{"compound": "In2(HPO3)3", "space_group": "P63/m", "method": "r²SCAN", "vibrational Helmholtz energy A_vib at 50 K [meV per atom]": 118, "vibrational Helmholtz energy A_vib at 100 K [meV per atom]": 117, "vibrational Helmholtz energy A_vib at 200 K [meV per atom]": 108, "vibrational Helmholtz energy A_vib at 298 K [meV per atom]": 93, "vibrational Helmholtz energy A_vib at 600 K [meV per atom]": 20, "vibrational Helmholtz energy A_vib at 1000 K [meV per atom]": -125}
{"compound": "scheelite-type KReO4", "method": "r²SCAN", "vibrational Helmholtz energy A_vib at 50 K [meV per atom]": 66, "vibrational Helmholtz energy A_vib at 100 K [meV per atom]": 62, "vibrational Helmholtz energy A_vib at 200 K [meV per atom]": 46, "vibrational Helmholtz energy A_vib at 298 K [meV per atom]": 22, "vibrational Helmholtz energy A_vib at 600 K [meV per atom]": -87, "vibrational Helmholtz energy A_vib at 1000 K [meV per atom]": -286}
{"compound": "AuCN", "space_group": "P6mm", "method": "r2SCAN+rVV10", "vibrational Helmholtz energy A_vib at 50 K [meV per atom]": 89, "vibrational Helmholtz energy A_vib at 100 K [meV per atom]": 84, "vibrational Helmholtz energy A_vib at 200 K [meV per atom]": 68, "vibrational Helmholtz energy A_vib at 298 K [meV per atom]": 43, "vibrational Helmholtz energy A_vib at 600 K [meV per atom]": -68, "vibrational Helmholtz energy A_vib at 1000 K [meV per atom]": -266}
{"compound": "Nb2V2C3", "space_group": "C2/m", "method": "r²SCAN", "vibrational Helmholtz energy A_vib at 50 K [meV per atom]": 76, "vibrational Helmholtz energy A_vib at 100 K [meV per atom]": 75, "vibrational Helmholtz energy A_vib at 200 K [meV per atom]": 68, "vibrational Helmholtz energy A_vib at 298 K [meV per atom]": 55, "vibrational Helmholtz energy A_vib at 600 K [meV per atom]": -20, "vibrational Helmholtz energy A_vib at 1000 K [meV per atom]": -173}
{"compound": "CuFeAsO6", "space_group": "C2/c", "method": "r2SCAN+U", "vibrational Helmholtz energy A_vib at 50 K [meV per atom]": 77, "vibrational Helmholtz energy A_vib at 100 K [meV per atom]": 76, "vibrational Helmholtz energy A_vib at 200 K [meV per atom]": 69, "vibrational Helmholtz energy A_vib at 298 K [meV per atom]": 57, "vibrational Helmholtz energy A_vib at 600 K [meV per atom]": -17, "vibrational Helmholtz energy A_vib at 1000 K [meV per atom]": -168}
{"compound": "four-layer hexagonal BaRuO3", "method": "r²SCAN", "vibrational Helmholtz energy A_vib at 50 K [meV per atom]": 54, "vibrational Helmholtz energy A_vib at 100 K [meV per atom]": 52, "vibrational Helmholtz energy A_vib at 200 K [meV per atom]": 40, "vibrational Helmholtz energy A_vib at 298 K [meV per atom]": 19, "vibrational Helmholtz energy A_vib at 600 K [meV per atom]": -83, "vibrational Helmholtz energy A_vib at 1000 K [meV per atom]": -275}
{"compound": "Mg3PdO2(BO3)2", "space_group": "C2/m", "method": "r²SCAN", "vibrational Helmholtz energy A_vib at 50 K [meV per atom]": 95, "vibrational Helmholtz energy A_vib at 100 K [meV per atom]": 95, "vibrational Helmholtz energy A_vib at 200 K [meV per atom]": 90, "vibrational Helmholtz energy A_vib at 298 K [meV per atom]": 80, "vibrational Helmholtz energy A_vib at 600 K [meV per atom]": 17, "vibrational Helmholtz energy A_vib at 1000 K [meV per atom]": -117}
{"compound": "Sr2CuO2Br2", "space_group": "I4/mmm", "method": "r2SCAN+rVV10", "vibrational Helmholtz energy A_vib at 50 K [meV per atom]": 37, "vibrational Helmholtz energy A_vib at 100 K [meV per atom]": 33, "vibrational Helmholtz energy A_vib at 200 K [meV per atom]": 15, "vibrational Helmholtz energy A_vib at 298 K [meV per atom]": -12, "vibrational Helmholtz energy A_vib at 600 K [meV per atom]": -140, "vibrational Helmholtz energy A_vib at 1000 K [meV per atom]": -367}
{"compound": "CuMgScSe3", "space_group": "Cmcm", "method": "r²SCAN", "vibrational Helmholtz energy A_vib at 50 K [meV per atom]": 26, "vibrational Helmholtz energy A_vib at 100 K [meV per atom]": 21, "vibrational Helmholtz energy A_vib at 200 K [meV per atom]": -1, "vibrational Helmholtz energy A_vib at 298 K [meV per atom]": -35, "vibrational Helmholtz energy A_vib at 600 K [meV per atom]": -181, "vibrational Helmholtz energy A_vib at 1000 K [meV per atom]": -435}
{"compound": "Ba3AlSb3", "space_group": "Cmce", "method": "r2SCAN+rVV10", "vibrational Helmholtz energy A_vib at 50 K [meV per atom]": 19, "vibrational Helmholtz energy A_vib at 100 K [meV per atom]": 11, "vibrational Helmholtz energy A_vib at 200 K [meV per atom]": -20, "vibrational Helmholtz energy A_vib at 298 K [meV per atom]": -61, "vibrational Helmholtz energy A_vib at 600 K [meV per atom]": -234, "vibrational Helmholtz energy A_vib at 1000 K [meV per atom]": -523}
{"compound": "CrTiAsO6", "space_group": "P-31c", "method": "r2SCAN+U", "vibrational Helmholtz energy A_vib at 50 K [meV per atom]": 80, "vibrational Helmholtz energy A_vib at 100 K [meV per atom]": 80, "vibrational Helmholtz energy A_vib at 200 K [meV per atom]": 74, "vibrational Helmholtz energy A_vib at 298 K [meV per atom]": 63, "vibrational Helmholtz energy A_vib at 600 K [meV per atom]": -4, "vibrational Helmholtz energy A_vib at 1000 K [meV per atom]": -147}
{"compound": "Y2AlSi2", "space_group": "Immm", "method": "r²SCAN", "vibrational Helmholtz energy A_vib at 50 K [meV per atom]": 40, "vibrational Helmholtz energy A_vib at 100 K [meV per atom]": 38, "vibrational Helmholtz energy A_vib at 200 K [meV per atom]": 24, "vibrational Helmholtz energy A_vib at 298 K [meV per atom]": 1, "vibrational Helmholtz energy A_vib at 600 K [meV per atom]": -113, "vibrational Helmholtz energy A_vib at 1000 K [meV per atom]": -322}